DFT results

Calculations on Ba2ZnAsN (P2_1/m, no. 11) with r²SCAN and r²SCAN+rVV10 yield an electronic contribution to the dielectric constant of 8.24, a lattice contribution to the static dielectric constant of 13.9, a RI of 2.87, a birefringence of 0.585, an electronic zero-frequency reflectivity R(0) of 0.233 and an electronic polarisability of 21.7 Å³ per formula unit.
Calculations on BaSrAs2 (P-62m, no. 189) with HSE06 yield an electronic contribution to the dielectric constant of 7.29, a RI of 2.70, a birefringence of 0.630, an electronic zero-frequency reflectivity R(0) of 0.211 and an electronic polarisability of 21.5 Å³ per formula unit.
With r2SCAN, we obtain for Ca2PdO4 (Pbam, no. 55) an electronic contribution to the dielectric constant of 5.64, a lattice contribution to the static dielectric constant of 6.62, a RI of 2.37, a birefringence of 0.521, an electronic zero-frequency reflectivity R(0) of 0.166 and an electronic polarisability of 12.6 Å³ per formula unit.
Calculations on InTaO4 (indium tantalate) (I4_1md, no. 109) with r2SCAN yield an electronic contribution to the dielectric constant of 4.64, a lattice contribution to the static dielectric constant of 33.0, a RI of 2.15, a birefringence of 0.079, an electronic zero-frequency reflectivity R(0) of 0.134 and an electronic polarisability of 9.67 Å³ per formula unit.
With HSE06, we obtain for BiMnSe2Br (Pnma, no. 62) an electronic contribution to the dielectric constant of 8.57, a RI of 2.93, a birefringence of 0.409, an electronic zero-frequency reflectivity R(0) of 0.241 and an electronic polarisability of 21.8 Å³ per formula unit.
Calculations on CuIn2AsS2 (I-4m2, no. 119) with HSE06 yield an electronic contribution to the dielectric constant of 8.56, a RI of 2.93, a birefringence of 0.012, an electronic zero-frequency reflectivity R(0) of 0.241 and an electronic polarisability of 24.1 Å³ per formula unit.
With r²SCAN+U, we obtain for LaCoSeO6 (P312, no. 149) an electronic contribution to the dielectric constant of 4.49, a lattice contribution to the static dielectric constant of 9.99, a RI of 2.12, a birefringence of 0.164, an electronic zero-frequency reflectivity R(0) of 0.129 and an electronic polarisability of 13.9 Å³ per formula unit.
Calculations on SrCaCuO3 (C2/m) with HSE06 yield an electronic contribution to the dielectric constant of 4.19, a RI of 2.05, a birefringence of 0.314, an electronic zero-frequency reflectivity R(0) of 0.118 and an electronic polarisability of 9.90 Å³ per formula unit.
With HSE06, we obtain for spinel zinc rhodium oxide an electronic contribution to the dielectric constant of 5.68, a RI of 2.38, a birefringence of 0.000, an electronic zero-frequency reflectivity R(0) of 0.167 and an electronic polarisability of 11.2 Å³ per formula unit.
With HSE06, we obtain for ilmenite-type cadmium metagermanate an electronic contribution to the dielectric constant of 3.96, a RI of 1.99, a birefringence of 0.000, an electronic zero-frequency reflectivity R(0) of 0.109 and an electronic polarisability of 6.71 Å³ per formula unit.
With HSEsol, we obtain for CdZn2Te3 (Cc, no. 9) an electronic contribution to the dielectric constant of 7.40, a lowest zone-center optical phonon frequency of 37 1/cm and a top of the phonon spectrum at Γ with the LO–TO correction applied of 203 1/cm.
Calculations on diopside (CaMgSi2O6) (C2/c) with r²SCANh yield an electronic contribution to the dielectric constant of 2.78.
Calculations on CuMnTe4O10 (P42/nbc) with HSE06 yield an electronic contribution to the dielectric constant of 3.96, a RI of 1.99, a birefringence of 0.259, an electronic zero-frequency reflectivity R(0) of 0.110 and an electronic polarisability of 29.2 Å³ per formula unit.
With r²SCAN and r²SCAN+rVV10, we obtain for SrAl2Cl8 (strontium tetrachloroaluminate) (I4_1/acd, no. 142) (remark: has imaginary modes) an electronic contribution to the dielectric constant of 2.44, a RI of 1.56, a birefringence of 0.009, an electronic zero-frequency reflectivity R(0) of 0.048, an electronic polarisability of 25.1 Å³ per formula unit and a maximum polar-mode LO frequency ωLO of 548 1/cm.
With HSE06, we obtain for CaMnIn4S8 (R3m, no. 160) an electronic contribution to the dielectric constant of 6.03, a RI of 2.46, a birefringence of 0.049, an electronic zero-frequency reflectivity R(0) of 0.177 and an electronic polarisability of 49.4 Å³ per formula unit.
Calculations on Ca2TiTaO6 (C2/m, no. 12) with r²SCAN+U and HSE06 yield an electronic contribution to the dielectric constant of 4.53, a lattice contribution to the static dielectric constant of 30.4, a RI of 2.13, a birefringence of 0.085, an electronic zero-frequency reflectivity R(0) of 0.130 and an electronic polarisability of 15.5 Å³ per formula unit.
Calculations on Rb6OBr4 (R-3c) with HSE06 yield an electronic contribution to the dielectric constant of 2.55, a RI of 1.60, a birefringence of 0.008, an electronic zero-frequency reflectivity R(0) of 0.053 and an electronic polarisability of 32.0 Å³ per formula unit.
Calculations on SrFe2OS2 (Pmmn, no. 59) with r²SCAN and HSE06 yield an electronic contribution to the dielectric constant of 6.58, a lattice contribution to the static dielectric constant of 5.93, a RI of 2.57, a birefringence of 0.749, an electronic zero-frequency reflectivity R(0) of 0.193 and an electronic polarisability of 17.4 Å³ per formula unit.
With r2SCAN, we obtain for Tb3Cu3Sb4 (I-43d, no. 220) an electronic contribution to the dielectric constant of 22.9, a lattice contribution to the static dielectric constant of 7.43, a RI of 4.79, a birefringence of 0.000, an electronic zero-frequency reflectivity R(0) of 0.428 and an electronic polarisability of 45.9 Å³ per formula unit.
Calculations on K2CrOF5 (Cmcm, no. 63) with r²SCAN+U and HSE06 yield an electronic contribution to the dielectric constant of 2.20, a lattice contribution to the static dielectric constant of 3.54, a RI of 1.48, a birefringence of 0.054, an electronic zero-frequency reflectivity R(0) of 0.038 and an electronic polarisability of 9.22 Å³ per formula unit.
With r²SCAN and HSE06, we obtain for Sr2CuO2(CO3) (I4/m) an electronic contribution to the dielectric constant of 3.50, a lattice contribution to the static dielectric constant of 8.52, a RI of 1.87, a birefringence of 0.128, an electronic zero-frequency reflectivity R(0) of 0.092 and an electronic polarisability of 12.4 Å³ per formula unit.
Calculations on Mg2ZnAs2 (P3m1, no. 156) with HSE06 yield an electronic contribution to the dielectric constant of 10.7, a RI of 3.27, a birefringence of 0.087, an electronic zero-frequency reflectivity R(0) of 0.283 and an electronic polarisability of 18.2 Å³ per formula unit.
With HSE06, we obtain for Nb3Cl8 (triniobium octachloride) (P-3m1, no. 164) an electronic contribution to the dielectric constant of 5.82, a RI of 2.41, a birefringence of 0.769, an electronic zero-frequency reflectivity R(0) of 0.171 and an electronic polarisability of 35.5 Å³ per formula unit.
Calculations on In2MoO6 (P42/mnm) with r2SCAN yield an electronic contribution to the dielectric constant of 5.76, a lattice contribution to the static dielectric constant of 33.4, a RI of 2.40, a birefringence of 0.126, an electronic zero-frequency reflectivity R(0) of 0.170 and an electronic polarisability of 16.2 Å³ per formula unit.